r²SCAN+rVV10 with HSE06 band edges gives a TiPtGe(110) (F$\bar{4}$3m)/Sr$_2$SnS$_4$(100) (Ama2) junction a VBO (film relative to the substrate) of 1.70 eV and a CBO (film relative to the substrate) of -0.379 eV. r²SCAN with spin–orbit coupling predicts that Fe3 Mn1 W2 (R$\bar{3}$m, No. 166) has a Mn orbital magnetic moment (spin quantization axis along c) of 0.030 μB, a Fe orbital magnetic moment (spin quantization axis along c) of 0.073 μB, a W orbital moment for magnetization along the a axis of -0.009 μB and a Fe orbital moment for magnetization along the a axis of 0.084 μB.